First-principles data

DFT (r2SCAN) run on Au₆Ce₃Sn₅ (space group #59) finished: Fermi-level density of states g(E_F) in the presence of SOC = 0.41 per eV per atom
DFT (r2SCAN) run on C₂Se₂Ti₃Zr (space group #156) finished: G = 122 GPa, modulus of elasticity = 294 GPa, Poisson coefficient = 0.21, volumetric mass density = 6.09 g/cm³, modulus of hydrostatic compression = 167 GPa, elastic anisotropy (universal index) = 0.06
r2SCAN + SOC run on AgBiPdSe₃ (space group #19) finished: valence-band spin splitting = 27 meV, spin-splitting energy ΔE (CB) = 110 meV
r2SCAN with HSE06 band edges run on Ba2BN2F (space group Pnma), Ba vacancy, site 4c at 0.18 0.25 0.51 finished: zero-phonon line energy E_ZPL for capture of an electron by the defect with charge -1 = 2.56 eV, E_rel (e⁻ capture at q = -1) = 0.65 eV, average phonon energy for electron capture in charge state -1 = 47 meV, Huang–Rhys factor (lower bound) for electron capture in the -1 charge state = 13.9, classical energy barrier to non-radiative electron capture by the defect in charge state -1 = 1.41 eV, PL peak position for radiative electron capture by the -1 charge state = 1.92 eV
r2SCAN+U run on orthorhombic MnO₃Pr finished: Pr 5d PDOS at E_F (states/eV/Pr atom) = 0.002, Mn 3d PDOS at E_F (states/eV/Mn atom) = 0.079, O 2p PDOS at E_F (states/eV/O atom) = 0.025
DFT (r2SCAN) run on CrFe₄Rh (space group #216) finished: normalized volume derivative of the magnetic moment, (V/M)(dM/dV) = 0.70, modulus of hydrostatic compression = 162 GPa
DFT (r2SCAN) run on Au₄Ga(010) surface (space group #65), terminated by 2 Au over Ga finished: E_surf = 0.64 J m⁻²
DFT (r2SCAN) run on Cu₂HgS₃SiTe (space group #8) (remark: signs depend on the cell's orientation) finished: piezoelectric strain coefficient d31 = 1.1 pC/N, piezoelectric strain coefficient d32 = 1.7 pC/N, piezoelectric strain coefficient d33 = -0.9 pC/N, piezoelectric strain coefficient d35 = 0.5 pC/N
r2SCAN+rVV10 run on AlBaGaSe₄ (space group #125) finished: main component V_zz of the EFG tensor at Ba = 5.92 ×10²¹ V/m², asymmetry parameter of the electric field gradient at Ba = 0.00, magnitude of the Ba quadrupole coupling constant = 33.8 MHz, position of the highest-frequency peak in the barium NQR spectrum = 16.9 MHz, main component V_zz of the EFG tensor at Ga = -1.70 ×10²¹ V/m², asymmetry parameter of the electric field gradient at Ga = 0.00
DFT (r2SCAN) run on Cu₆GaZn₅ (space group #65) finished: real part ε_1 of the complex permittivity for 633 nm light = -8.7, imaginary dielectric function ε_2(633 nm) = 4.4
r2SCAN+rVV10 run on CsFHfO₂ (space group #123) finished: V/N = 15.3 Å^3/atom
DFT (r2SCAN) run on AuCuO₂ (space group #98) finished: magnetic moment = 0.02 μB/atom
DFT (r2SCAN) run on Al₃PdZr₂ (space group #166) finished: absorption cross section per unit volume of a small sphere in water from 400 to 700 nm = 17 μm²/μm³, absorption cross section per unit volume of a small sphere in water from 700 to 1350 nm = 5.3 μm²/μm³
DFT (r2SCAN) run on Nb5B2S2 (space group Cmce) finished: magnitude of the S quadrupole coupling constant = 6.52 MHz, position of the highest-frequency peak in the sulfur NQR spectrum = 3.49 MHz
DFT (r2SCAN) run on O₁₆P₄Sb₃Sn (space group #6) (remark: has imaginary modes) finished: most negative phonon frequency = -37 cm^-1
DFT (LDA) run on Co₃Ni (space group #139) finished: electronic DOS in a window of about ±0.2 eV centered on the Fermi energy = 1.079 states/eV per atom, spin polarization near E_F = -66.06 %, maximum local spin moment = 1.598 Bohr magnetons
r2SCAN+U run on CrGa₂O₈Sb (space group #65), absolute temperature 600 K finished: frequency at 50% cumulative lattice thermal conductivity = 101 cm^-1, frequency at 90% cumulative lattice thermal conductivity = 264 cm^-1
DFT-PBEsol run on Al₄Cu(0001) surface (space group #166), 11.1 Å slab finished: E_surf = 0.88 J m⁻²
DFT (r2SCAN) run on Ir₂Sr₄Zn₃ (space group #12) finished: C11 = 61.1 GPa, C12 = 33.6 GPa, C13 = 19.9 GPa, C22 = 80.1 GPa, C23 = 19.8 GPa, C33 = 47.8 GPa
DFT (r2SCAN) run on AlCu₃(010) surface (space group #59), terminated by a half layer of CuAl over 2 Cu finished: E_surf = 1.72 J m⁻²
DFT (r2SCAN) run on CuGeHf (space group #139) finished: G = 87.1 GPa, modulus of elasticity = 218 GPa, Poisson coefficient = 0.25, volumetric mass density = 11 g/cm³, modulus of hydrostatic compression = 148 GPa, elastic anisotropy (universal index) = 0.40
r2SCAN+rVV10 run on MoSe₁₀Ta₄ (space group #160) finished: mean Bader charge on tantalum atoms = 1.63 e, mean Bader charge on molybdenum atoms = 1.10 e, mean Bader charge on selenium atoms = -0.76 e
DFT (r2SCAN) run on MgPdAuZn (space group F-43m) finished: distance between the nearest magnesium and gold atoms = 2.72 Å, distance between the nearest magnesium and palladium atoms = 2.72 Å, distance between the nearest palladium and zinc atoms = 2.72 Å
DFT (r2SCAN) run on CuScSnS4 (space group Imma), at 300 K finished: third-order anharmonic force in classically sampled thermal configurations as a percent of the harmonic force = 20, Γ_4ph as a percentage of Γ_total for heat-carrying phonons = 9, percent of lattice heat conduction due to interband phonon tunneling = 6
DFT (r2SCAN) run on Cl₂EuF₂Sr (space group #99) finished: distance between the nearest strontium and fluorine atoms = 2.49 Å, distance between the nearest europium and fluorine atoms = 2.50 Å, distance between the nearest europium and chlorine atoms = 3.07 Å
DFT (r2SCAN) run on Ir₂RhSi₂ (space group #164) finished: imaginary dielectric function ε_2 (interband only) at 3 eV = 12, imaginary dielectric function ε_2 (interband only) at 5 eV = 9.6
HISS run on C₂N₂NiSSe (space group #8), +1.5% uniaxial strain parallel to [010] finished: maximum local spin moment = 1.627 Bohr magnetons
r2SCAN+D3(BJ) run on H₄In₃Se₄Tl (space group #1), using the TlIn₃H₄S₄ cell parameters (remark: doubtful: the result may have an error that comes from the set-up or the analysis) finished: wavenumber of the lowest-lying optical phonon at the Brillouin zone centre (negative if imaginary) = -49.41 cm^-1
hybrid DFT (HSE06) run on zinc-blende Si₀.₅Ge₀.₅, As on the Si site paired with a F interstitial, ordered alloy phase (remark: As_Si–F_i(+2) can rearrange into a lower defect) finished: metastable (1+/2+) charge transition level above the VBM = 0.37 eV, metastable (1+/2+) charge transition level below the CBM = 0.72 eV
DFT (r2SCAN) run on GeO₅SrTi (space group #14), Ge–Ti exchange defect, charge: 0 finished: energy cost of swapping two nearby atoms = 0.66 eV
DFT (r2SCAN) run on Ti2Fe3Sb2 (space group R3m), at 300 K finished: frequency at 50% cumulative lattice thermal conductivity = 79 cm^-1, frequency at 90% cumulative lattice thermal conductivity = 187 cm^-1
r2SCAN+rVV10 run on C₅H₅CuIN₃O₂ (space group #14) finished: Cu 3d orbital occupancy per atom = 9.8, Cu 3d-band center vs. VBM (occupied states) = -1.37 eV, C 2p orbital occupancy per atom = 2.5, C 2p-band center vs. VBM (occupied states) = -6.60 eV, O 2p orbital occupancy per atom = 4.4, O 2p-band center vs. VBM (occupied states) = -4.99 eV